r2SCAN+rVV10 predicts that sulvanite Cu3VS4 (space group P-43m, #215) has a total magnetic moment per formula unit of 0.00 μB.
r2SCAN+rVV10 gives LiAlHO (space group Cm) a net magnetic moment of 0.00 μB/formula unit.
r²SCAN predicts that orthorhombic CsTi4Hg4 (space group Cmmm, #65) has a net moment of 0.00 μB per formula unit.
r²SCAN predicts that MnGa4 (space group Pnnm) has a total magnetic moment of 0.00 μB/formula unit.
r²SCAN predicts that monoclinic LiAgHgO2 (space group Cc, #9) has a total spin moment of 0.00 μB/formula unit.
vdW-DF predicts that VPt3S4Se4 (space group Pm) (remark: another spin order may be lower) has a net moment of 1.00 μB/formula unit.
PBE+U predicts that monoclinic Li4MnFe3As4O16 (space group Pm, #6) (remark: not the ground state) has a total magnetic moment of 17.00 μB per formula unit.
r²SCAN gives monoclinic Na10TaGaP6 (space group P21/c, #14) a total magnetic moment of 0.00 μB per formula unit.